Simulation summary

1. monoclinic CrTi$_2$O$_5$ [P2/m, no. 10]: r2SCAN+U net moment 0.00 μB/atom
2. tetragonal CsTlF$_4$ [P4/mmm, no. 123]: r2SCAN+rVV10 density 5.40 g/cm³, energy above competing phases 61 meV/atom, cohesive energy 3.50 eV/atom; vs experiment: CsTlF4 (Pca21): density = 5.86 g/cm³ (X-ray)